Within r²SCAN, tetragonal Ni8Pt8B [I4/mmm] is found to have a net moment of 0.49 μB per atom.

rhombohedral CeCm4N5 [R-3m] was studied in r²SCAN, where its absorption of a small sphere in water (400 to 700 nm) equals 13 μm²/μm³ and its absorption of a small sphere in water (700 to 1350 nm) equals 6.5 μm²/μm³.

Within r2SCAN+U, orthorhombic Na2CuCrF7 [Pnma] is found to have a net moment of 0.00 μB per atom.

O_{Se} in 2H-tantalum(IV) selenide [P63/mmc] (1 in 16) was studied in r²SCAN (remark: doubtful: it includes the strain energy of another functional's geometry), where its substitution energy equals -2.20 eV.

Within r2SCAN+rVV10, cubic Rb2TcBr6 [Fm-3m] is found to have an electron density of states mass of 2.6 m_e, an effective density of conduction states at 300 K of 1.1e+20 per cm³, a distance to the next conduction band of its spin of 0.13 eV, a hole mass of 1.9 m_e, a hole density of states mass of 4.8 m_e and an effective density of valence states at 300 K of 2.6e+20 per cm³.

Within r²SCAN, orthorhombic TlGaSb2O8 [Cmmm] is found to have a hole mass (along a) of 1.2 m_e, a hole mass (along c) of 2.7 m_e and a hole mass (along b) of 3.0 m_e.

Within r²SCAN, tetragonal RhAgZn2 [P4/mmm] is found to have a quadrupole coupling size (Zn) of 13.6 MHz and a highest NQR line (Zn) of 4.07 MHz.

Ta4N5 (100) [I4/m] deposited on Ag2GeS3 (100) [Cmc21] was studied in r2SCAN+rVV10, where its shortest distance across equals 2.42 Å and its interface dipole equals -1.07 eV.

Within r²SCAN, tetragonal Ni9CuSn2 [P4/mmm] is found to have an energy of formation of -0.04 eV per atom.

Within GGA-PBEsol, hexagonal Ti2ZnN [P63/mmc] is found to have an energy of formation of -1.14 eV per atom.

Within r2SCAN+rVV10, Ge2SbAs3 [Pmc21] is found to have a calculated band gap of 0.74 eV.

Nb3GaC [Cmcm] was studied in r²SCAN, where its shear modulus equals 98 GPa and its Young's modulus equals 255 GPa.

Within r²SCAN, hexagonal Zr9Mo4Pd [P63/mmc] is found to have a mean Bader charge (Zr) of 0.84 e, a mean Bader charge (Mo) of -1.33 e and a mean Bader charge (Pd) of -2.28 e.

TlUOsO6 [Imma] was studied in r²SCAN, where its volume equals 16.8 Å³ per atom.

Within r²SCAN, Mg2AsN3 [Cmc21] is found to have a switching barrier upper bound of 128 meV/atom, a polar well depth upper bound of 128 meV/atom, an ideal switching field upper bound of 28.9 MV/cm and a non-polar reference's energy above the crystal of 128 meV/atom.

rhombohedral TbMo6S8 [R-3] was studied in r²SCAN, where its elastic constant (C15) equals 3.9 GPa.

tetragonal La2WC2 [P42/mnm] was studied in r²SCAN, where its plasma frequency equals 2.53 eV, its rms Fermi velocity equals 2.71 ×10⁵ m/s, its resistivity times mean free path equals 23.0 ×10⁻¹⁶ Ω m², its lowest plasma frequency equals 1.20 eV, its highest plasma frequency equals 2.98 eV and its resistivity times mean free path along best axis equals 17.0 ×10⁻¹⁶ Ω m².

Within r²SCAN, orthorhombic YMoAlC [Pbcm] is found to have a density of 5.62 g/cm³, an energy above competing phases of -2 meV/atom, a cohesive energy of 5.71 eV/atom and a states at Fermi level of 0.24 per eV per atom.

monoclinic Ag2ZnSiO4 [Pc] was studied in r²SCAN, where its mean on site force constant (Ag) equals 51 N/m, its mean on site force constant (Zn) equals 179 N/m, its mean on site force constant (Si) equals 674 N/m and its mean on site force constant (O) equals 269 N/m.

Within r2SCAN with HSE06 band edges, N vacancy in Zr2N2Se [P63/mmc] (remark: further charges may be stable) is found to have a unpaired electrons (charge +3) of 0.00, a unpaired electrons (charge +2) of 1 and a unpaired electrons (charge +1) of 0.00.

Within DD-RSH-CAM with spin-orbit coupling, monoclinic CdGeO3 (cadmium metagermanate) [C2/c] is found to have a calculated excess of the least direct gap over the band gap by DD-RSH-CAM of 0.19 eV.

Within r2SCAN+rVV10, a random substitutional alloy of ZnSn0.25Si0.75As2 [I-42d] is found to have a mixing energy of 9.5 meV/atom, an interaction parameter of 0.203 eV per shared site, a density of 4.99 g/cm³ and a volume above Vegard's law of 0.0 %.

Within r2SCAN shifted to the HSE06 gap+SOC, IO2F [P212121] is found to have an onset of direct absorption at 1 per μm of 4.00 eV, a calculated onset above band gap of 0.02 eV, an onset of direct absorption at 10 per μm of 4.39 eV, a direct absorption at 589 nm of 0.00 per μm and an efficiency of an ideal solar cell 0.5 μm thick by direct absorption of 0.0 %.

Within r2SCAN+rVV10, monoclinic Tl2AgU2Te6 [C2/m] is found to have a distance to the next valence band of its spin of 0.16 eV.